First-principles data

compound, space group, system, theory, remark, formation energy from the elements [eV per atom]
CoAg6F12, P-1, -, r2SCAN+U, -, -1.47
AlGaBAs3, Cm, -, r2SCAN, -, -0.27
WNb2TiN4, P3m1, -, r2SCAN+SOC, -, -1.19
In2Ge2Te5, P2_1/m, -, r2SCAN+rVV10, -, -0.23
Sc2CoAu, P4/mmm, -, r2SCAN, -, -0.60
Al4Ni2ZrSc, Amm2, -, r2SCAN, -, -0.69
Zn4Hg4S7Se, P3m1, -, r2SCAN-L, doubtful: it includes the strain energy of another functional's geometry, -0.50
PaMnCu2O6, P1, -, r2SCAN+U, -, -2.09
Mn3Ni3Te2O16, Cm, -, r2SCAN+U, -, -1.32
PbSrGeO5, C2/c, -, r2SCAN, -, -1.95
In2ScLiBr6, P2_1/c, -, r2SCAN+rVV10, -, -1.42
Zn5AgZr6, Immm, -, r2SCAN, -, -0.25
AlCd2AgSe4, P1, "P1 configuration, 54% heteroatomic pairs", HSE06, -, -0.70
strontium fluorosilicate, R-3m, -, r2SCAN, -, -3.81
Mn3Tl4Cl10, I4/mmm, -, r2SCAN+U+rVV10, -, -1.43
GaYCa2O, P4/mmm, -, r2SCAN, -, -1.56
C15H8O7S, P-1, -, r2SCAN+rVV10, -, -0.30
Ag2IrMg8, C2/m, -, r2SCAN, -, -0.18
HgSbAs, R3m, -, OFR2, doubtful: it includes the strain energy of another functional's geometry, 0.07
AmLa6O12, R-3, -, r2SCAN, -, -3.46
In3PSb2, I-4m2, -, LDA, doubtful: it includes the strain energy of another functional's geometry, -0.09
Zr6PbCd, P4/mmm, 1:1 superlattice, MS1, doubtful: it includes the strain energy of another functional's geometry, -0.19
La3SrGe8, P-4m2, -, r2SCAN, -, -0.69
AlRhCoZr, F-43m, -, r2SCAN, -, -0.78
RuFeTiSi, F-43m, -, r2SCAN, -, -0.71
Tl6CdF8, R-3, -, r2SCAN, -, -1.98
TlHF2, P63/mmc, -, PBEsol, -, -1.71
Cd3SnSTe3, P3m1, -, r2SCAN, -, -0.47
HgZnCuBSe4, I-4, -, rSCAN, doubtful: it includes the strain energy of another functional's geometry, -0.35
Al2Ta3, Cmmm, -, r2SCAN, -, -0.28
Al3Pt2Ru, P4/mmm, -, r2SCAN, -, -0.98
CuNiSrSi, R3m, -, r2SCAN, -, -0.41